Calculations on Cr2Si4O11 (space group C2/m) with r²SCAN+U+rVV10 yield a cell volume (34 atoms) of 459.7 Å³.

With PBE, we obtain for cubic Ag2O (space group Pn-3m) a cell volume (Z = 2) of 112.6 Å³.

With HSE06+D3(BJ), we obtain for Rh3P3I5Cl (space group P31m) a cell volume of 281.9 Å³ and a number of formula units Z of 1.

Calculations on Cs2KNp3O12 (space group R-3m) with r2SCAN yield a cell volume (hexagonal axes, 54 atoms) of 1018 Å³ and a volume per atom of 18.85 Å³.

With HSE06, we obtain for MgGeO3 (space group R3) a cell volume (hexagonal axes, Z = 12) of 568.0 Å³.

Calculations on Hf2Ta3C5 (space group C2/m) with PET-MAD-S 1.6 (machine-learned potential) yield a cell volume of 231.5 Å³ and a number of formula units Z of 2.

Calculations on LaRhGe3 (space group I4mm) with r2SCAN yield a cell volume of 198.8 Å³ and a number of atoms in the cell of 10.

Calculations on MgRhBi (space group F-43m) with r²SCAN+rVV10 yield a cell volume of 253.8 Å³ and a number of formula units Z of 4.

Calculations on Ga2O3 (space group R-3) with PBEsol yield a cell volume (hexagonal axes) of 305.2 Å³ and a number of atoms in the cell of 30.

With SCAN, we obtain for HgCl2 (space group Pnma) a cell volume (Z = 4) of 334.4 Å³.

Calculations on In3Ga2As3Sb2 (space group Imm2) with SevenNet-0 (machine-learned potential) yield a cell volume of 594.3 Å³ and a number of formula units Z of 2.

Calculations on ScNb5C5 (space group C2/m) with r2SCAN yield a cell volume (Z = 2) of 269.7 Å³ and a volume per atom of 12.26 Å³.

Calculations on Hf4Ta3C7 (space group C2/m) with PET-MAD-S 1.6 (machine-learned potential) yield a cell volume of 330.7 Å³ and a number of atoms in the cell of 28.

Calculations on KLa2NbO6 (space group P21/c) with HSE06 yield a cell volume (20 atoms) of 315.6 Å³.

Calculations on Ta2W2Nb (space group I4mm) with HSE06 yield a cell volume of 170.0 Å³, a number of formula units Z of 2 and a volume per atom of 17.00 Å³.

With PBEsol, we obtain for Na3Cu7S7 (space group R3m) a cell volume (hexagonal axes, Z = 3) of 861.9 Å³.

Calculations on Mn9Al (space group P2_1) with r2SCAN yield a cell volume of 283.8 Å³, a number of atoms in the cell of 20 and a volume per atom of 14.19 Å³.

Calculations on Sr2Sc3InO8 (space group Cm) with r2SCAN yield a cell volume (28 atoms) of 358.1 Å³ and a volume per atom of 12.79 Å³.

Calculations on TaNb5P6 (space group Amm2) with r2SCAN yield a cell volume (Z = 2) of 383.0 Å³ and a volume per atom of 15.96 Å³.

Calculations on Ra4Au3 (space group C2/m) with r2SCAN yield a cell volume of 641.3 Å³, a number of atoms in the cell of 14 and a volume per atom of 45.81 Å³.

With PBEsol, we obtain for LaCoSi3 (space group Fmm2) (remark: doubtful: it relaxed to a cell whose proportions differ from the given one's by over 8%) a cell volume of 327.3 Å³ and a number of atoms in the cell of 20.

Calculations on Mn5GePo3 (space group P4/nmm) with r²SCAN+rVV10 yield a cell volume (18 atoms) of 466.4 Å³ and a volume per atom of 25.91 Å³.

With r2SCAN, we obtain for Rh3InH (space group Pm-3m) a cell volume of 62.50 Å³ and a number of formula units Z of 1.

With BLYP, we obtain for TiMo2 (space group Fd-3m) a cell volume of 422.8 Å³ and a number of atoms in the cell of 24.

With PET-OMat-S (machine-learned potential), we obtain for Ta3Ni2 (space group I4/mmm) a cell volume of 152.9 Å³ and a number of formula units Z of 2.

With HSE06, we obtain for tetragonal CsSnBr3 a cell volume of 397.7 Å³ and a number of atoms in the cell of 10.

With r2SCAN, we obtain for MoV2N (space group C2/m) a cell volume (8 atoms) of 94.31 Å³.

With LDA, we obtain for CaMg5InGa (space group C2/c) (remark: doubtful: the k-mesh, or the interpolation on it, may be too coarse) a cell volume of 731.8 Å³ and a number of atoms in the cell of 32.

Calculations on ordered AgTiSi0.5Ge0.5 (space group Pmn2_1) with PET-OMat-S (machine-learned potential) yield a cell volume (12 atoms) of 197.5 Å³.

Calculations on PdPt2Ni5 (space group Cmmm) with MACE-MPA-0 (machine-learned potential) yield a cell volume (Z = 2) of 204.7 Å³.

With MACE-MPA-0 (machine-learned potential), we obtain for NaSr2AcTeSe3 (space group Pm) a cell volume of 259.4 Å³ and a number of formula units Z of 1.

Calculations on PbSn2SSe2 (space group P-3m1) with PET-OMat-S (machine-learned potential) yield a cell volume of 165.1 Å³ and a number of atoms in the cell of 6.